First-principles data

compound & space group & system & theory & remark & result \\
\hline
triclinic Sn$_4$SiTe$_5$ & P1 & - & HSE06 hybrid DFT & - & calculated smallest direct band-gap energy E$_g$,dir 0.38 eV \\
hexagonal Sc$_6$Hf$_2$Zr & P$\bar{6}$m2 & - & r2SCAN meta-GGA & - & V$_{zz}$(Hf) 20.2 ×10²¹ V/m²; asymmetry parameter η of the Hf EFG tensor 0.00; absolute value of eQV_zz/h at the hafnium nucleus 1645 MHz; highest zero-field quadrupole resonance frequency of the Hf nuclei 353 MHz; V$_{zz}$(Zr) 6.79 ×10²¹ V/m²; asymmetry parameter η of the Zr EFG tensor 0.00 \\
monoclinic CsYbP$_2$O$_7$ & P2$_1$/c & - & r2SCAN meta-GGA & - & Cs 5p orbital occupancy per atom 5.9; normalized first moment of the occupied Cs 5p projected density of states about the VBM -6.33 eV; Yb 5d orbital occupancy per atom 1.2; normalized first moment of the occupied Yb 5d projected density of states about the VBM -3.83 eV; Yb 4f orbital occupancy per atom 13; normalized first moment of the occupied Yb 4f projected density of states about the VBM -1.23 eV \\
amorphous Ni80B18Si2 & - & - & r2SCAN meta-GGA & a learned potential made the glass & constant-volume specific heat (harmonic approximation, 100 K) 0.231 J/g·K; constant-volume specific heat (harmonic approximation, 150 K) 0.324 J/g·K; constant-volume specific heat (harmonic approximation, 200 K) 0.379 J/g·K; constant-volume specific heat (harmonic approximation, 250 K) 0.414 J/g·K; constant-volume specific heat (harmonic approximation, 300 K) 0.437 J/g·K; constant-volume specific heat (harmonic approximation, 400 K) 0.463 J/g·K \\
monoclinic Ga$_2$PAs & Cm & biaxial ε$_∥$ = +1%, (010) plane & PET-OMat-S (machine-learned potential) & - & average volume per atom 22.6 A^3/atom \\
monoclinic Nb$_2$IrS$_6$ & C2/m & - & r2SCAN+rVV10 & - & elastic stiffness C46 8.6 GPa \\
Mo2Ru & P-3m1 & - & DFT (PBEsol) & - & frequency of the lowest Γ-point optical mode (negative values denote imaginary frequencies) -60.39 cm-1 \\
tetragonal LaYCo$_4$P$_4$ & P4/mmm & - & r2SCAN meta-GGA & - & La 5d orbital occupancy per atom 2.2; normalized first moment of the occupied La 5d projected density of states about E$_F$ -3.10 eV; La 4f orbital occupancy per atom 0.2; normalized first moment of the occupied La 4f projected density of states about E$_F$ -1.85 eV; Y 4d orbital occupancy per atom 2.3; Co 3d orbital occupancy per atom 8.0 \\
tetragonal Zr$_4$MnPd$_3$ & P4/mmm & - & r2SCAN meta-GGA & - & Zr 4d orbital occupancy per atom 3.0; normalized first moment of the occupied Zr 4d projected density of states about E$_F$ -2.23 eV; Mn 3d orbital occupancy per atom 5.6; normalized first moment of the occupied Mn 3d projected density of states about E$_F$ -2.59 eV; Pd 4d orbital occupancy per atom 9.2; normalized first moment of the occupied Pd 4d projected density of states about E$_F$ -3.82 eV \\
hexagonal V$_2$AlC(0001) on top of orthorhombic AlInN$_2$(100) [wurtzite (11-20)] & - & - & r2SCAN+rVV10 with HSE06 band edges & this method failed a lab check: a barrier's change between two metals on one substrate & φ$_{Bn}$ 0.02 eV; φ$_{Bp}$ 2.50 eV \\
monoclinic MgPt$_3$B & C2 & - & r2SCAN meta-GGA & - & N(E$_F$) 0.27 per eV per atom \\
sulvanite-type copper tantalum telluride & - & - & r2SCAN meta-GGA & - & electronic dielectric permittivity ε$_{el}$ (r2SCAN meta-GGA) 8.85 \\
tetragonal MoPd$_3$ & I4/mmm & - & HSE06 hybrid DFT & - & frequency of the lowest Γ-point optical mode (negative values denote imaginary frequencies) 137.0 cm-1 \\
trigonal Ca$_9$Bi$_3$N$_2$ & P$\bar{3}$m1 & - & r2SCAN+rVV10 & - & Bader volume averaged over Ca sites 15.6 Å^3; Bader volume averaged over Bi sites 55.3 Å^3; Bader volume averaged over N sites 19.7 Å^3 \\
tetragonal Hf$_2$Si (dihafnium silicide) & I4/mcm & biaxial ε$_∥$ = -1.2%, (001) plane & BEEF-vdW & - & D(E) averaged from about 0.2 eV below to about 0.2 eV above E$_F$ 0.436 states/eV per atom; strain energy per atom 5.529 meV atom⁻¹; average in-plane stress (tensile positive) -3.858 GPa \\
HfTi2Ni4As4 & Pm & - & r2SCAN meta-GGA & - & modulus of rigidity 74.4 GPa; Young's modulus of elasticity 192 GPa; Poisson's ratio σ 0.29; mass density 8.19 g/cm3; K 150 GPa; universal elastic anisotropy (A$_U$) 0.08 \\
tetragonal Zr$_4$AlAs & P4/mcc & - & r2SCAN meta-GGA & - & compression modulus 117 GPa \\
orthorhombic Ca$_2$BiO$_2$(AsO$_4$) & Cmc2$_1$ & As vacancy ($\mathrm{V_{As}}$), growth conditions giving the lowest defect formation energy & r2SCAN with HSE06 band edges & further charges may be stable & defect formation enthalpy with the Fermi energy at midgap 3.85 eV \\
cubic ScS(100) with a fcc Pt(111) overlayer, coincidence cell 2 & - & - & r2SCAN+rVV10 & - & ideal work of separation (W$_{sep}$) 3.19 J/m2; smallest cross-interface atomic separation 2.46 Å; work function difference (Pt minus ScS) 3.08 eV \\
C6H10N2O2 & P-1 & - & r2SCAN+SOC & - & valence-band spin-splitting energy 0.00 meV; spin-splitting coefficient α$_{VB}$ 0.00 eV Å; magnitude of the conduction-band spin splitting 0.00 meV; spin-splitting parameter α of the conduction band 0.00 eV Å \\
orthorhombic InSbS$_3$ & Pnma & substitutional Sn impurity at the In site ($\mathrm{Sn_{In}}$) & HSE06 hybrid DFT & further charges may be stable & (+/-) level relative to the valence band maximum 1.86 eV; (+/-) level's depth below the conduction band minimum 0.28 eV \\
U2Re2C3 & C2/m & wavelength: 633, thickness: 10 & r2SCAN meta-GGA & - & color coordinate b* 4; C*$_{ab}$ 4; solar absorptance of a flat surface 45 %; T$_{vis}$ (daylight, 10 nm thick film) 20 %; spectral width of the hyperbolic region 0.00 eV; reflectance difference between polarizations at 633 nm 12 points \\
vysotskite (palladium sulfide) & - & - & r2SCAN meta-GGA & - & Pd 4d orbital occupancy per atom 8.9; normalized first moment of the occupied Pd 4d projected density of states about the VBM -2.45 eV; S 3p orbital occupancy per atom 4.4; normalized first moment of the occupied S 3p projected density of states about the VBM -3.65 eV \\
orthorhombic TiW & Pmmn & - & r2SCAN meta-GGA & - & average volume per atom 16.3 A^3/atom \\
tetragonal MgMoRh$_6$ & P4/mmm & - & r2SCAN meta-GGA & - & unscreened plasma frequency 5.01 eV; root-mean-square Fermi velocity 4.10 ×10⁵ m/s; ρ$_{0λ}$ product 8.92 ×10⁻¹⁶ Ω m²; minimum unscreened plasma frequency 4.77 eV; maximum Drude plasma frequency 5.13 eV; ρλ along the most favorable axis 8.77 ×10⁻¹⁶ Ω m² \\
Ca4P2ClBr & P2/m & on the lattice of Sr4P2ClBr & DSH & - & calculated lowest direct bandgap 3.060 eV \\
monoclinic CrSnSe$_2$ & P2$_1$/m & - & r2SCAN+rVV10 & - & N(E$_F$) including spin-orbit coupling 0.30 per eV per atom \\
Mn2TiO6 & C2/m & - & r2SCAN+U+rVV10 & - & T$_{ord}$ (mean field) 146 K; Θ$_{CW}$ 130 K; bandwidth of spin-wave excitations 38 meV \\
monoclinic BaAgAuGeSe$_4$ & C2 & p-type carriers & HSE06+SOC & - & peak relaxation-time-normalized power factor at 300 K 2.7 ×10¹⁰ W/(m K² s); peak relaxation-time-normalized power factor at 600 K 7.4 ×10¹⁰ W/(m K² s); peak relaxation-time-normalized power factor at 900 K 13 ×10¹⁰ W/(m K² s) \\
tetragonal AgMg$_2$GaTe$_4$ & I$\bar{4}$2m & - & perturbation theory (r2SCAN) & - & electronic dielectric constant supplied to AMSET 6.8 \\
monoclinic Bi$_2$Te$_2$S & P2$_1$/m & - & HSE06+SOC & - & intrinsic S at T = 300 K (DOS scattering model) -301 uV/K; intrinsic S at T = 600 K (DOS scattering model) -171 uV/K; intrinsic S at T = 900 K (DOS scattering model) -142 uV/K \\
Rb2CaPbF6 & Fm-3m & - & r2SCAN meta-GGA & - & V$_{zz}$(Rb) 0.00 ×10²¹ V/m²; V$_{zz}$(Ca) 0.00 ×10²¹ V/m²; V$_{zz}$(Pb) 0.00 ×10²¹ V/m²; V$_{zz}$(F) 1.59 ×10²¹ V/m²; asymmetry parameter η of the F EFG tensor 0.00 \\